## Ti4ON3 [Pm-3m]
r2SCAN results
Cp(300 K): 158.4 J/(mol K)
specific heat capacity at 300 K: 0.635 kJ/(kg K)
molar electronic heat capacity Ce: 2.4 J/(mol K)

## Ni2MnAl [Fm-3m, no. 225]
r2SCAN results
Cp(300 K): 93.2 J/(mol K)
specific heat capacity at 300 K: 0.468 kJ/(kg K)
molar electronic heat capacity Ce: 1.6 J/(mol K)

## 2H-NbSe2 [P63/mmc]
r²SCAN+rVV10 results
Cp(300 K): 71.1 J/(mol K)
specific heat capacity at 300 K: 0.284 kJ/(kg K)
molar electronic heat capacity Ce: 0.6 J/(mol K)
measured: heat capacity 73.52 J/(mol K) (298.15 K)

## TaRu3 [P-6m2, no. 187]
r2SCAN results
Cp(300 K): 98.0 J/(mol K)
specific heat capacity at 300 K: 0.203 kJ/(kg K)
molar electronic heat capacity Ce: 2.8 J/(mol K)